DFT results

Formula & Symmetry & Theory & Remark & Result & expt. \\
\hline
RhNiKBr$_6$ & P312 & r2SCAN+U+rVV10 & - & energy above the convex hull 39 meV/atom; density 4.28 g/cc & - \\
CdGaAlSe4 & I-4 & r2SCAN+rVV10 & - & energy above the convex hull 1 meV/atom; crystal binding energy relative to isolated atoms 3.55 eV per atom; density 4.89 g/cc & - \\
PuLa$_2$Tl$_3$Te$_6$ & C2/m & r2SCAN+rVV10 & - & energy above the convex hull 0.0 meV/atom; crystal binding energy relative to isolated atoms 4.08 eV per atom; density 7.16 g/cc; SOC-corrected formation energy -1.183 eV per atom & - \\
CaHf4N6 & Cmcm & r2SCAN & - & energy above the convex hull 0.0 meV/atom; crystal binding energy relative to isolated atoms 6.98 eV per atom; density 10 g/cc; SOC-corrected formation energy -1.863 eV per atom & - \\
Lu$_2$PbSe$_4$ & Pnma & r2SCAN+rVV10 & - & energy above the convex hull 4 meV/atom; crystal binding energy relative to isolated atoms 4.98 eV per atom; density 7.89 g/cc; SOC-corrected formation energy -1.645 eV per atom & density 7.8206 g/cm³ (orthorhombic, calculated from X-ray cell) \\
Pb$_2$GaSe$_2$O$_6$BrF$_2$ & P2$_1$ & r2SCAN & - & energy above the convex hull 0.0 meV/atom; crystal binding energy relative to isolated atoms 3.92 eV per atom; density 6.26 g/cc; SOC-corrected formation energy -1.460 eV per atom & - \\
AlIrFeZr & F$\bar{4}$3m & r2SCAN & - & energy above the convex hull 122 meV/atom; crystal binding energy relative to isolated atoms 5.91 eV per atom; density 10.29 g/cc; SOC-corrected formation energy -0.640 eV per atom & - \\
Sr$_2$H$_2$Po & I4/mmm & r2SCAN & - & energy above the convex hull 0.0 meV/atom; crystal binding energy relative to isolated atoms 3.19 eV per atom; density 5.44 g/cc; SOC-corrected formation energy -1.062 eV per atom & - \\
Tl2InGaSe4 & I-4 & r2SCAN+rVV10 & - & energy above the convex hull 64 meV/atom; crystal binding energy relative to isolated atoms 3.25 eV per atom; density 6.50 g/cc; SOC-corrected formation energy -0.568 eV per atom & - \\
UHBr2 & P63/mmc & r2SCAN+rVV10 & - & energy above the convex hull 0.0 meV/atom; crystal binding energy relative to isolated atoms 4.19 eV per atom; density 6.91 g/cc; SOC-corrected formation energy -1.331 eV per atom & - \\
U$_2$ClF$_6$ & C2/m & r2SCAN+U & - & energy above the convex hull 28 meV/atom; density 7.21 g/cc & - \\
Nb2TmK3O8 & P-3m1, No. 164 & r2SCAN & 4f levels left out & energy above the convex hull 25 meV/atom; density 4.15 g/cc & - \\
U$_2$BaRb$_2$S$_7$ & I4/mmm & r2SCAN+rVV10 & - & energy above the convex hull 0.0 meV/atom; crystal binding energy relative to isolated atoms 4.90 eV per atom; density 4.66 g/cc; SOC-corrected formation energy -1.792 eV per atom & - \\
LaC2IO6 & C2/c & r2SCAN & - & energy above the convex hull 51 meV/atom; crystal binding energy relative to isolated atoms 5.64 eV per atom; density 4.22 g/cc; SOC-corrected formation energy -1.892 eV per atom & - \\
C3H3AgN2 & Pbca, No. 61 & r2SCAN+rVV10 & - & energy above the convex hull 303 meV/atom; crystal binding energy relative to isolated atoms 4.64 eV per atom; density 3.00 g/cc & - \\
AlGaBaSe$_4$ & P4/nbm & r2SCAN+rVV10 & - & energy above the convex hull 6 meV/atom; crystal binding energy relative to isolated atoms 4.22 eV per atom; density 4.56 g/cc & - \\